Calculated properties

crystal & symmetry & method & unit-cell volume (7 atoms) [Å³] \\
\hline
F$_{3}$NSr$_{3}$ & Pm$\bar{3}$m & PBEsol & 134.0 \\